Simulation summary

formula; space group; system; theory; remark; result
Fe4Co2PdNi; P4mm; -1% uniaxial strain along [110]; MACE-MPA-0 (machine-learned potential); doubtful: it relaxed to a cell whose proportions differ from the given one's by over 8%; "total energy per atom referenced to zero strain 0.350 meV per atom; σ_uniaxial (tensile > 0) -0.884 GPa"
Mg2Rh3Si; R-3m; (11-20) surface; r²SCAN; -; surface energy σ 1.64 J/m2